First-principles data

## CCdN$_{2}$ in R$\bar{3}$m, rhombohedral, gap: HSE06, wavelength: 589, thickness: 500
an independent-particle absorption spectrum (r2SCAN, shifted to HSE06's gap) results
Abbe coefficient: 27.7

## AlBrO in Pmmn, orthorhombic
an independent-particle absorption spectrum (r2SCAN+rVV10, shifted to G0W0's gap) results
Abbe coefficient: 63.0
variation of the optical absorption onset with polarisation: 0.61 eV
maximum theoretical power conversion efficiency (PCE) of a solar absorber layer 500 nm thick: 0.0 %
optical absorption coefficient α at 230 nm: 0.00 per μm
optical birefringence at 230 nm: 0.227
refractive index n (λ = 230 nm): 1.93

## ClN$_{3}$Sr in P2$_{1}$/m, monoclinic, gap: HSE06, wavelength: 589, thickness: 500
an independent-particle absorption spectrum (r2SCAN+rVV10, shifted to HSE06's gap) results
Abbe coefficient: 31.7

## ordered Zr$_{0.5}$Ti$_{0.5}$O$_{2}$ in I4$_{1}$/amd, tetragonal
r2SCAN with independent particles and HSE06's gap results
Abbe coefficient: 33.5